Calculated properties

PET-OMat-S (machine-learned potential) predicts that BaNiO3 (space group Pm-3m) has a frequency of the highest optical mode at Γ in the computed cell of 422.8 cm^-1. MACE-MPA-0 (machine-learned potential) gives HgMg2S3 (space group Cm) a frequency of the highest optical mode at Γ in the computed cell of 334.9 cm^-1. hybrid DFT (HSE06) gives BiC2InY6 (space group Fm-3m) a frequency of the highest optical mode at Γ in the computed cell of 471.4 cm^-1, a ν (Hill average) of 0.187, a polycrystalline longitudinal sound velocity of 5.233 km/s, a transverse acoustic velocity v_T in polycrystalline form of 3.246 km/s and a Debye temperature from elastic constants of 371.8 K. DFT (r2SCAN) gives Ba2CaO5Si (space group P-42m) a frequency of the highest optical mode at Γ in the computed cell of 881.5 cm^-1. r2SCAN+D3(BJ) gives O18Se7Te (space group R3) a frequency of the highest optical mode at Γ in the computed cell of 875.8 cm^-1 and a ΔH_mix relative to Te4O9 (R-3) and Se4O9 (R-3) of -44.02 meV/atom. PET-OMat-S (machine-learned potential) gives N2TiVZr6 (space group Cm) a frequency of the highest optical mode at Γ in the computed cell of 596.2 cm^-1. DFT (r2SCAN) predicts that Bi2O6S (space group Ccce) has a frequency of the highest optical mode at Γ in the computed cell of 1125 cm^-1. EAM (force field) predicts that L12 MgPt3 has a frequency of the highest optical mode at Γ in the computed cell of 386.4 cm^-1. PET-OMAD-S (machine-learned potential) gives L12 InPt3 a frequency of the highest optical mode at Γ in the computed cell of 190.1 cm^-1. PET-OMAD-S (machine-learned potential) predicts that Au2CuHf3In3Pd3 (space group Imm2) has a frequency of the highest optical mode at Γ in the computed cell of 166.4 cm^-1 and a ΔH_mix relative to HfPdCuIn (F-43m) and HfPdAuIn (F-43m) of 4.347 meV/atom. DFT (r2SCAN) gives CsAgSiC (space group Ama2) a frequency of the highest optical mode at Γ in the computed cell of 1224 cm^-1. PBEsol+D3 predicts that ordered BaI1.5Br0.5 (space group P-4m2) has a frequency of the highest optical mode at Γ in the computed cell of 102.7 cm^-1 and a ΔH_mix relative to BaI2 (Fm-3m) and BaBr2 (Fm-3m) of 18.17 meV/atom.